Computed values

crystal & symmetry & case & method & remark & result \\
\hline
CsFeTiSe$_3$ & P2$_1$/m, monoclinic & - & r2SCAN+rVV10 & - & field gradient Vzz (Cs) -9.70 ×10²¹ V/m²; field gradient's asymmetry (Cs) 0.66; quadrupole coupling size (Cs) 0.804 MHz; highest NQR line (Cs) 0.164 MHz; field gradient Vzz (Fe) -2.15 ×10²¹ V/m²; field gradient's asymmetry (Fe) 0.61 \\
B3N2P & Imm2 & - & PBEsol & - & volume 7.6 Å³ per atom \\
ZnMnF$_6$ & P$\bar{3}$1c, trigonal & evaluated at temperature T = 600 K & r2SCAN+U & - & lattice thermal conductivity within one 100 nm grain (a) 2.0 W/(m K); lattice thermal conductivity within one 100 nm grain (b) 2.0 W/(m K); lattice thermal conductivity within one 100 nm grain (c) 2.7 W/(m K) \\
CuAgZnGeS$_4$ & I$\bar{4}$, tetragonal & - & rSCAN & - & mean electron effective mass 0.16 electron masses \\
Ta$_3$VB$_8$ & Fmmm, orthorhombic & - & r2SCAN & - & volume 8.9 Å³ per atom \\
H2Sb2ZrO6 & P-3m1 & - & r2SCAN & - & mean electron effective mass 0.60 electron masses \\
ScCoCuAl & F$\bar{4}$3m, cubic & - & r2SCAN + SOC & - & orbital moments (spins along c, Co) 0.054 μB; orbital moments (spins along c, Cu) 0.003 μB; orbital moments (spins along a, Co) 0.056 μB; orbital moments (spins along a, Cu) 0.000 μB \\
V3C2 & R-3c & - & r2SCAN & - & mean Bader basin volume (V) 9.6 Å³; mean Bader basin volume (C) 11.1 Å³ \\
Ti$_2$MnCoIr$_2$Ga$_2$ & P$\bar{4}$m2, tetragonal & - & r2SCAN & - & wavelength (dip in reflectance) 620 nm; reflectance (dip in reflectance) 44 % \\
I41/amd CaCrO4(110) on Pn-3m Cu2O(111) & - & - & r2SCAN+rVV10 & - & work of separation 1.18 J/m²; shortest distance across 1.83 Å; interface dipole 0.391 eV \\
YScSn2 & Pmc21 & - & r2SCAN & - & mean interband ε2 from 800 to 2500 nm 22 \\
R-3m Bi3Se4(0001) on I4/mmm XeF2(110) & - & - & r2SCAN+rVV10 with HSE06 band edges & this method failed a lab check: a barrier's change between two metals on one substrate & electron barrier 0.64 eV; hole barrier 3.24 eV \\
Ag$_2$TaSe$_4$ & P$\bar{4}$2m, tetragonal & - & r2SCAN+rVV10 & - & nearest neighbours (Ta–Se) 2.43 Å; nearest neighbours (Ag–Se) 2.61 Å \\
GeTeSe glass (atomic ratio Ge:Te:Se = 32:33:35) & - & - & r2SCAN+rVV10 & a learned potential made the glass; its conductivities tend to be high & Cahill-Pohl minimum thermal conductivity at 300 K 0.26 W/(m K); Cahill-Pohl minimum thermal conductivity at high temperature 0.26 W/(m K); longitudinal speed of sound 2.24 km/s; transverse speed of sound 1.24 km/s \\
Cd$_3$HgS$_2$Se$_2$ & P3m1, trigonal & - & GLLB-SC & - & hole mass (harmonic mean over directions) 0.215 m_e \\
LaNb$_3$O$_9$ & C2/m, monoclinic & - & r2SCAN & - & volume 14.1 Å³ per atom \\
SrYAuSe$_3$ & - & slab model of the (010) surface, approximately 8 Å thick, indexed in the ordered unit cell, with Te on the outermost Se sites & LDA & - & ionization potential 5.35 eV \\
Bi$_2$TeI & R$\bar{3}$m, rhombohedral & - & HSE06 + SOC & - & undoped Seebeck coefficient (a, 600 K) 11 μV/K; undoped Seebeck coefficient (a, 900 K) 13 μV/K \\
ordered Zr$_{0.125}$Ti$_{0.875}$N & Fm$\bar{3}$m, cubic & - & r2SCAN & - & elastic constant (C11) 596 GPa; elastic constant (C12) 136 GPa; elastic constant (C44) 165 GPa \\
interface of In$_{0.1875}$Ga$_{0.8125}$As$_{0.6875}$Sb$_{0.3125}$ with Al$_{0.375}$In$_{0.625}$As grown on InP(001) & - & - & HSE06 + SOC & - & electron barrier from the first layer into the second 0.136 eV; hole barrier from the first layer into the second 0.444 eV; theoretical first layer's gap 0.569 eV; theoretical second layer's gap 1.15 eV \\
ordered GaAs$_{0.25}$P$_{0.75}$ & P$\bar{4}$3m, cubic & carbon dopant on an arsenic site, under the most favorable growth conditions for the defect & r2SCAN with HSE06 band edges & - & formation energy with Fermi level at valence band top (charge 0) 2.12 eV; formation energy with Fermi level at valence band top (charge -1) 2.17 eV \\
MgPt$_3$(SO$_4$)$_6$ & R3, rhombohedral & - & r2SCAN & - & net spin moment (with spin-orbit coupling) 1.92 μB per formula unit \\
BaGaSnH & P3m1, trigonal & holes & r2SCAN + SOC & The undoped crystal's own electrons and holes change the coefficient by 10 μV/K or more up to 10¹⁸ per cm³ at 600 K and up to 10¹⁹ at 900 K, and the second set's often at heavier doping and lower temperature too. Those values hang on the gap, and on giving electrons and holes the same relaxation time. r2SCAN usually makes a gap too narrow. HSE06 gives these bands a gap of 0.69 eV & Seebeck coefficient at 900 K (doping 1e+18 per cm³) 39 μV/K; Seebeck coefficient at 900 K (doping 1e+19 per cm³) 291 μV/K; Seebeck coefficient at 900 K (doping 1e+20 per cm³) 168 μV/K; Seebeck coefficient at 900 K (doping 1e+21 per cm³) 94 μV/K \\
Hf2Zr3N4 & P-3m1 & - & r2SCAN & - & electrons per atom (filled shells, Hf 5d) 2.3; band centre from the Fermi level (filled shells, Hf 5d) -4.78 eV; electrons per atom (filled shells, Zr 4d) 2.7; band centre from the Fermi level (filled shells, Zr 4d) -2.64 eV; electrons per atom (filled shells, N 2p) 4.1; band centre from the Fermi level (filled shells, N 2p) -5.42 eV \\